LDA (VWN) run on Al2Fe [No. 47] finished: net magnetic moment = 0.00 μB per formula unit
RPBE run on Co3Ge2Nb3Si [No. 174] (remark: doubtful; another spin order may be lower) finished: magnetic moment = 0.80 μB/formula unit
optB86b-vdW run on Ga2BiSb [I-42d] finished: magnetic moment per formula unit = 0.00 μB
r²SCAN+rVV10 run on Bi4Hf5 [No. 193] finished: net magnetic moment = 0.00 μB/formula unit
hybrid DFT (HSE06) run on Ba3MnN3 [P63/m] (remark: other calculations of this phase find no net moment) finished: M_tot per f.u. = 0.85 μ_B
DFT (r2SCAN) run on La3ZnGa [Cmcm] finished: net magnetic moment = 1.13 μB per formula unit
PBE0 run on lithium metagermanate [No. 15] finished: net moment per formula unit = 0.00 μB
DFT (PBE) run on Co2KS2 [No. 139] finished: magnetic moment = 1.88 μB per formula unit
DFT (r2SCAN) run on MnIr2Ni6 [P-1] (remark: not the ground state) finished: magnetic moment = 8.57 μB per formula unit
r²SCAN+rVV10 run on AuCuSiTe4Zn [No. 82] finished: total magnetic moment per formula unit = 0.00 μB
HSEsol run on FeNb2Ta3 [No. 65] (remark: another spin order may be lower) finished: magnetic moment per formula unit = 1.05 μB
hybrid DFT (HSE06) run on CsMg4P3 [No. 123] finished: magnetic moment per formula unit = 0.00 μB
DFT (PBE) run on BP2W3 [No. 189] finished: total magnetic moment = 0.00 μB per formula unit
rVV10 run on HfS3SeV [No. 156] (remark: another spin order may be lower) finished: net magnetic moment = 1.03 μB per formula unit
DFT (r2SCAN) run on CuGa2 [No. 225] finished: net magnetic moment = 0.00 μB/formula unit
DFT-LDA run on CrGeTe3 [No. 148] finished: magnetic moment per formula unit = 3.0 μB
r²SCAN+rVV10 run on HfTeO5 [C2/c] finished: total spin moment = 0.00 μB per formula unit
r²SCAN+rVV10 run on MnSe3Zr [No. 129] (remark: the magnetic order is undecided) finished: net magnetic moment = 0.26 μB per formula unit
DD-r²SCANH run on MgMnSe2 [No. 8] (remark: not the ground state) finished: magnetic moment per formula unit = 5.0 μB
DFT (PBEsol) run on Mg2CoO3 [P-3m1] (remark: another spin order may be lower) finished: net moment per formula unit = 3.0 μB
DFT (r2SCAN) run on spinel AgCr4InS8 finished: magnetic moment = 12.00 μB per formula unit
DFT (r2SCAN) run on rock-salt indium mononitride [No. 225] finished: total spin moment = 0.00 μB/formula unit
r²SCAN+rVV10 run on CsLaS2 [No. 160] finished: total spin moment = 0.00 μB per formula unit
r²SCAN+U run on YCrSbO6 [P-31c] finished: magnetic moment = 2.00 μB per formula unit